Computed values

Calculations on InGa2N3 (Cmc21) with AMSET without the carriers' screening of phonons (r²SCAN's bands fitted to HSE06's, with spin-orbit coupling) yield a share of polar phonons in the pure crystal's scattering of electrons at 900 K of 96 %, a ratio of the best axis's peak power factor with electrons at 900 K by AMSET to the worst axis's at that doping of 1.1, a peak power factor with electrons at 900 K by AMSET along the best axis of 5.5 μW/(cm K²), a conductivity with 10¹⁹ electrons per cm³ at 900 K by AMSET of 110 S/cm and a mobility with 10¹⁹ electrons per cm³ at 900 K by AMSET of 69 cm²/(V s).
Calculations on tetragonal Ga2MoO6 (P4_2/mnm, tetragonal) with AMSET without the carriers' screening of phonons (r²SCAN's bands fitted to HSE06's, with spin-orbit coupling) yield a share of polar phonons in the pure crystal's scattering of electrons at 900 K of 99 %, a ratio of the best axis's peak power factor with electrons at 900 K by AMSET to the worst axis's at that doping of 4.2, a peak power factor with electrons at 900 K by AMSET along the best axis of 5.6 μW/(cm K²), a conductivity with 10¹⁹ electrons per cm³ at 900 K by AMSET of 6 S/cm and a mobility with 10¹⁹ electrons per cm³ at 900 K by AMSET of 4 cm²/(V s).